First-principles data

## FeHf2Ga2 (space group P4/mbm)
DFT (PBEsol) results
calculated band-gap energy: 0.00 eV